Within r²SCAN+rVV10, cubic Ge(100)/rhombohedral KLaS<sub>2</sub>(10-14) is found to have a work of interfacial separation of 0.65 J/m^2 and a minimum interfacial distance of 2.38 Å.
Within r²SCAN+rVV10, tetragonal SnO<sub>2</sub>(101)/monoclinic Ta<sub>2</sub>O<sub>5</sub>(100) is found to have a work of interfacial separation of 3.20 J/m^2, a minimum interfacial distance of 2.08 Å and an interface dipole (ID) of -0.23 eV.
orthorhombic GeS(100)/orthorhombic SrZnO<sub>2</sub>(001) was studied in r²SCAN+rVV10, where its work of interfacial separation equals 0.747 J/m^2, its minimum interfacial distance equals 2.02 Å and its interface dipole (ID) equals 1.35 eV.
Within r²SCAN+rVV10, cubic Co<sub>2</sub>MnSi(111)/fcc Ni(111) is found to have a work of interfacial separation of 4.31 J/m^2, a minimum interfacial distance of 2.21 Å and a junction contact potential of -1.43 eV.
cubic ZnSe(110)/trirutile Bi<sub>2</sub>MgO<sub>6</sub>(110) was studied in r²SCAN+rVV10, where its work of interfacial separation equals 1.19 J/m^2 and its minimum interfacial distance equals 1.78 Å.
Within r²SCAN+rVV10, R-3 MgTiO3(10-14) on Pm-3m BaSnO3(110) is found to have a work of interfacial separation of 1.77 J/m^2, a minimum interfacial distance of 1.87 Å and an interface dipole (ID) of 0.741 eV.
rhombohedral ZnGeO<sub>3</sub>(0001)/rhombohedral GeSb<sub>2</sub>Te<sub>4</sub>(0001) was studied in r²SCAN+rVV10, where its work of interfacial separation equals 0.461 J/m^2, its minimum interfacial distance equals 2.89 Å and its interface dipole (ID) equals 0.690 eV.
cubic GaAs(111)A/rhombohedral Sb<sub>2</sub>TeSe<sub>2</sub>(0001), fit 2 was studied in r²SCAN+rVV10, where its work of interfacial separation equals 0.419 J/m^2 and its minimum interfacial distance equals 3.04 Å.
Within r²SCAN+rVV10, tetragonal TlSe(110)/orthorhombic KAuO<sub>2</sub>(011) is found to have a work of interfacial separation of 0.28 J/m^2, a minimum interfacial distance of 2.87 Å and an interface dipole (ID) of 0.18 eV.
Within r²SCAN+rVV10, orthorhombic PtSi(100)/cubic SrTiO<sub>3</sub>(110), fit 2 (remark: this method failed a lab check: work of separation) is found to have a work of interfacial separation of 1.55 J/m^2.
tetragonal CrO<sub>2</sub>(101)/trigonal ZrTe<sub>2</sub>(0001) was studied in r²SCAN+rVV10, where its work of interfacial separation equals 0.34 J/m^2, its minimum interfacial distance equals 2.98 Å and its junction contact potential equals 0.89 eV.
tetragonal Zr<sub>9</sub>S<sub>2</sub>(001)/rhombohedral Al<sub>2</sub>O<sub>3</sub>(01-12) was studied in r²SCAN+rVV10 (remark: this method failed a lab check: work of separation), where its work of interfacial separation equals 2.16 J/m^2.
Within r²SCAN+rVV10, Fd-3m LaPt2(111) on Fm-3m CaF2(111), fit 3 (remark: this method failed a lab check: work of separation) is found to have a work of interfacial separation of 0.605 J/m^2.
tetragonal CuGaSe<sub>2</sub>(101)/tetragonal TeO<sub>2</sub>(110) was studied in r²SCAN+rVV10, where its work of interfacial separation equals 0.478 J/m^2, its minimum interfacial distance equals 1.90 Å and its interface dipole (ID) equals 1.26 eV.
R-3m Bi4Se3(0001) on P21/c LaTaO4(001) was studied in r²SCAN+rVV10 (remark: this method failed a lab check: work of separation), where its work of interfacial separation equals 0.38 J/m^2.
rhombohedral GaF<sub>3</sub>(10-14)/cubic Sc<sub>2</sub>O<sub>3</sub>(110) was studied in r²SCAN+rVV10, where its work of interfacial separation equals 2.04 J/m^2, its minimum interfacial distance equals 1.88 Å and its interface dipole (ID) equals 4.24 eV.
hexagonal Ru(10-11)/c-BN(110) was studied in r²SCAN+rVV10 (remark: this method failed a lab check: work of separation), where its work of interfacial separation equals 2.55 J/m^2.
Within r²SCAN+rVV10, the Al(001)/wurtzite-type AlN(11−20) interface (remark: this method failed its lab check) is found to have a work of separation (WoS) of 1.96 J/m^2, an adhesion energy W<sub>ad</sub> (capped at twice the metal's surface energy) of 1.96 J/m^2 and a wetting angle θ of 50 deg.
Within r²SCAN+rVV10, antifluorite Li<sub>2</sub>O(111)/tetragonal CuInS<sub>2</sub>(101) is found to have a work of interfacial separation of 0.488 J/m^2, a minimum interfacial distance of 2.07 Å and an interface dipole (ID) of -2.19 eV.
cubic GeTe(110)/cubic Bi<sub>2</sub>Sn<sub>2</sub>O<sub>7</sub>(110) was studied in r²SCAN+rVV10, where its work of interfacial separation equals 0.36 J/m^2 and its minimum interfacial distance equals 1.99 Å.
bcc Nb(110)/tetragonal BaTe<sub>3</sub>(100) was studied in r²SCAN+rVV10 (remark: this method failed a lab check: work of separation), where its work of interfacial separation equals 2.64 J/m^2.
Within r²SCAN+rVV10, cubic Y<sub>2</sub>O<sub>3</sub>(110)/antiperovskite K<sub>3</sub>OI(110) is found to have a work of interfacial separation of 0.99 J/m^2, a minimum interfacial distance of 2.13 Å and an interface dipole (ID) of 2.93 eV.
tetragonal Pd<sub>4</sub>Se(110)/monoclinic CoGe(001) was studied in r²SCAN+rVV10, where its work of interfacial separation equals 3.63 J/m^2, its minimum interfacial distance equals 2.35 Å and its junction contact potential equals 0.91 eV.
Within r²SCAN+rVV10, Cm AlGa3N4(010) [wurtzite (11-20)] on P-4m2 Ga2AsP(100) [zincblende (110)] is found to have a work of interfacial separation of 1.37 J/m^2, a minimum interfacial distance of 1.79 Å and an interface dipole (ID) of -0.49 eV.
P-3m1 TiTe2(0001) on Fm-3m LiI(111) was studied in r²SCAN+rVV10 (remark: this method failed a lab check: work of separation), where its work of interfacial separation equals 0.276 J/m^2.
Within r²SCAN+rVV10, cubic CdS(111)A/rhombohedral Ga<sub>2</sub>O<sub>3</sub>(0001) is found to have a work of interfacial separation of 1.01 J/m^2, a minimum interfacial distance of 2.29 Å and an interface dipole (ID) of -0.716 eV.
Within r²SCAN+rVV10, cubic VN(100)/cubic NaBr(100) (remark: this method failed a lab check: work of separation) is found to have a work of interfacial separation of 0.377 J/m^2.
TiO<sub>2</sub>(100) (P4<sub>2</sub>/mnm)/rhombohedral LaAlO<sub>3</sub>(11-20) was studied in r²SCAN+rVV10, where its work of interfacial separation equals 2.39 J/m^2, its minimum interfacial distance equals 1.85 Å and its interface dipole (ID) equals 0.791 eV.
Within r²SCAN+rVV10, tetragonal YSi<sub>2</sub>(001)/hexagonal Ni<sub>3</sub>N(0001) is found to have a work of interfacial separation of 4.24 J/m^2, a minimum interfacial distance of 2.07 Å and a junction contact potential of -0.74 eV.
Within r²SCAN+rVV10, orthorhombic Ba<sub>2</sub>ZnSb<sub>2</sub>(010)/cubic BAs(110) is found to have a work of interfacial separation of 0.62 J/m^2, a minimum interfacial distance of 2.57 Å and an interface dipole (ID) of -1.95 eV.
tetragonal Ti<sub>5</sub>Si<sub>4</sub>(001)/tetragonal BaHI(001) was studied in r²SCAN+rVV10 (remark: this method failed a lab check: work of separation), where its work of interfacial separation equals 0.66 J/m^2.
the Ta(110)/Ta-terminated ε-Fe2N-type Ta<sub>2</sub>N(10−11) interface was studied in r²SCAN+rVV10, where its work of separation (WoS) equals 4.63 J/m^2, its adhesion energy W<sub>ad</sub> (capped at twice the metal's surface energy) equals 4.63 J/m^2, its wetting angle θ equals 51.7 deg and its equilibrium interface separation d<sub>eq</sub> equals 1.77 Å.